First-principles data

r2SCAN meta-GGA predicts that 4H-SiC has a cell volume of 82.59 Å³, a number of atoms in the cell of 8 and a volume per atom of 10.32 Å³. r2SCAN meta-GGA gives SrNpO4 [C2/m] a cell volume V (Z = 2) of 166.1 Å³ and a volume per atom of 13.84 Å³. r2SCAN0 gives Ga2AlPSb2 [I-4m2] a unit cell volume (Z = 2) of 305.6 Å³ and a volume per atom of 25.47 Å³. mBEEF gives HfPbO4 [Pmmm] a volume of the conventional unit cell of 158.3 Å³ and a number of formula units Z of 2. r2SCAN+rVV10 gives Rb2Mn3Te4 [C222] a unit cell volume of 587.0 Å³, a number of formula units Z of 2 and a volume per atom of 32.61 Å³. MACE-MPA-0 (machine-learned potential) gives MnAl4 [I4/m] a volume of the unit cell of 140.0 Å³, a number of formula units Z of 2 and a volume per atom of 14.00 Å³. r2SCAN+D3(BJ) predicts that Hg3Zn3Se3Te2S [P31m] has a cell volume of 321.1 Å³ and a number of formula units Z of 1. PET-OMat-S (machine-learned potential) predicts that IrPdSi2 [Pmn2_1] has a volume of the conventional unit cell of 118.1 Å³ and a number of atoms in the cell of 8. PET-OMAD-S (machine-learned potential) predicts that ZrAu [P4/nmm] has a volume of the unit cell of 77.27 Å³ and a number of atoms in the cell of 4. DFT (PBE) gives CaBeF4 [I-42m] a unit cell volume of 146.3 Å³ and a number of atoms in the cell of 12. SevenNet-0 (machine-learned potential) predicts that BaCo6As2 [P4/mmm] has a volume of the conventional unit cell of 140.1 Å³ and a number of atoms in the cell of 9. r2SCAN meta-GGA gives CaZn5Se2Te4 [P3m1] a unit cell volume of 343.3 Å³, a number of atoms in the cell of 12 and a volume per atom of 28.61 Å³. r2SCAN meta-GGA gives Nb6GeAs [Pm-3] a conventional cell volume of 135.5 Å³ and a number of atoms in the cell of 8. DFT-LDA predicts that TiIn3 [I4/mmm] has a conventional cell volume (8 atoms) of 157.6 Å³ and a volume per atom of 19.70 Å³. PET-MAD-S 1.6 (machine-learned potential) gives ScAlN2 [P-4m2] a conventional cell volume of 49.46 Å³ and a number of formula units Z of 1. BEEF-vdW gives ZrTiAu8 [P4/m] a volume of the unit cell of 183.6 Å³ and a number of formula units Z of 1.